Recoil-free γ-ray resonance absorption by neptunium-237 in RuNp₃Rb₂O₁₂ in P1̄, #2 was studied in r²SCAN, where its site-averaged isomer shift δIS (rel. to NpAl₂) equals -58 mm/s.